Calculated properties

Mg₃Ni₂Sn₃ in Cmcm by r2SCAN meta-GGA -> unscreened plasma energy of free electrons 4.87 eV, least unscreened plasma energy over polarisations 4.10 eV, lowest plasmon 13.97 eV, plasmonic quality −ε1/ε2 at 633 nm 0.04, sunlight absorbed by an opaque piece 38 %, daylight through a 10 nm film 22 %
Au₃GaSn₄Sr₂ in P4̄m2 by r2SCAN meta-GGA -> unscreened plasma energy of free electrons 4.48 eV, least unscreened plasma energy over polarisations 2.94 eV, lowest plasmon 12.01 eV, plasmonic quality −ε1/ε2 at 633 nm 0.05, sunlight absorbed by an opaque piece 40 %, daylight through a 10 nm film 27 %
BLaNi₂Ru in P4/mmm by r2SCAN meta-GGA -> unscreened plasma energy of free electrons 3.20 eV, least unscreened plasma energy over polarisations 2.46 eV, lowest plasmon 6.84 eV, sunlight absorbed by an opaque piece 46 %, daylight through a 10 nm film 17 %, width of hyperbolic range 0.00 eV
Ba₃Bi₂F in Cmcm by r2SCAN+rVV10 -> unscreened plasma energy of free electrons 2.43 eV, least unscreened plasma energy over polarisations 0.09 eV, lowest plasmon 8.09 eV, sunlight absorbed by an opaque piece 68 %, daylight through a 10 nm film 46 %, width of hyperbolic range 0.47 eV
Ta2NiB2 in Immm by r2SCAN meta-GGA -> unscreened plasma energy of free electrons 4.59 eV, least unscreened plasma energy over polarisations 3.82 eV, lowest plasmon 22.60 eV, sunlight absorbed by an opaque piece 45 %, daylight through a 10 nm film 28 %, width of hyperbolic range 0.00 eV
AgGa₇Mg₂ in P4̄m2 by r2SCAN meta-GGA -> unscreened plasma energy of free electrons 5.97 eV, least unscreened plasma energy over polarisations 3.83 eV, lowest plasmon 13.54 eV, plasmonic quality −ε1/ε2 at 633 nm 0.28, sunlight absorbed by an opaque piece 29 %, daylight through a 10 nm film 11 %
Br₂SeY₂ in R3̄m by r2SCAN+rVV10 -> unscreened plasma energy of free electrons 3.08 eV, least unscreened plasma energy over polarisations 0.23 eV, lowest plasmon 2.94 eV, width of clear window above plasmon 1.32 eV, sunlight absorbed by an opaque piece 47 %
CoNi₂Pt in I4/mmm by r2SCAN meta-GGA -> unscreened plasma energy of free electrons 6.43 eV, least unscreened plasma energy over polarisations 6.37 eV, plasmonic quality −ε1/ε2 at 633 nm 0.38, sunlight absorbed by an opaque piece 29 %, daylight through a 10 nm film 15 %, width of hyperbolic range 0.00 eV
LaSbSe in P4/nmm by r2SCAN+rVV10 -> unscreened plasma energy of free electrons 4.72 eV, least unscreened plasma energy over polarisations 0.33 eV, sunlight absorbed by an opaque piece 50 %, mean interband ε2 from 800 to 2500 nm 6.2
Al₅Ba₂Ga₃ in Ibam by r2SCAN meta-GGA -> unscreened plasma energy of free electrons 3.49 eV, least unscreened plasma energy over polarisations 2.03 eV, lowest plasmon 12.05 eV, sunlight absorbed by an opaque piece 40 %, daylight through a 10 nm film 13 %, width of hyperbolic range 0.00 eV
PtSn₂Sr in P2₁/m by r2SCAN meta-GGA -> unscreened plasma energy of free electrons 4.40 eV, least unscreened plasma energy over polarisations 3.45 eV, lowest plasmon 12.11 eV, sunlight absorbed by an opaque piece 46 %, daylight through a 10 nm film 32 %, width of hyperbolic range 0.00 eV
Au₅Ba₂Pd₅ in Pmmm by r2SCAN meta-GGA -> unscreened plasma energy of free electrons 3.80 eV, least unscreened plasma energy over polarisations 2.73 eV, lowest plasmon 23.26 eV, sunlight absorbed by an opaque piece 47 %, daylight through a 10 nm film 25 %, width of hyperbolic range 0.00 eV
FePS in Pmn21 by r2SCAN meta-GGA -> unscreened plasma energy of free electrons 1.53 eV, least unscreened plasma energy over polarisations 0.95 eV, lowest plasmon 22.45 eV, sunlight absorbed by an opaque piece 57 %, daylight through a 10 nm film 29 %, width of hyperbolic range 0.00 eV
rhodium diantimonide (RhSb₂) in Pnnm by r2SCAN meta-GGA -> unscreened plasma energy of free electrons 3.36 eV, least unscreened plasma energy over polarisations 2.43 eV, lowest plasmon 17.96 eV, sunlight absorbed by an opaque piece 52 %, daylight through a 10 nm film 23 %, width of hyperbolic range 0.37 eV
SrCa2Pd7B2 in R-3m by r2SCAN meta-GGA -> unscreened plasma energy of free electrons 2.94 eV, least unscreened plasma energy over polarisations 2.46 eV, plasmonic quality −ε1/ε2 at 633 nm 0.14, sunlight absorbed by an opaque piece 41 %, daylight through a 10 nm film 27 %, width of hyperbolic range 0.00 eV
YAcCo4B4 in P4/mmm by r2SCAN meta-GGA -> unscreened plasma energy of free electrons 3.25 eV, least unscreened plasma energy over polarisations 3.14 eV, lowest plasmon 13.76 eV, sunlight absorbed by an opaque piece 47 %, daylight through a 10 nm film 31 %, width of hyperbolic range 0.00 eV